Task: estimate the r²SCAN+rVV10 shifted to the HSE06 gap result for Pb2EuI6 [R-3m].
Answer: computed onset energy in excess of the band gap Eg 0.58 eV, optical absorption edge at 10 μm⁻¹ (direct transitions only) 5.08 eV, optical absorption coefficient for vertical transitions at a wavelength of 589 nm 0.00 per μm and ideal solar cell efficiency for a 0.5 μm thick absorber with direct absorption only 6.7 %

Q: What does r²SCAN+rVV10 shifted to the HSE06 gap give for KTlSe [P21/m]?
A: The computed onset energy in excess of the band gap Eg is 0.24 eV, the optical absorption edge at 10 μm⁻¹ (direct transitions only) is 2.82 eV, the optical absorption coefficient for vertical transitions at a wavelength of 589 nm is 0.00 per μm and the ideal solar cell efficiency for a 0.5 μm thick absorber with direct absorption only is 15.5 %.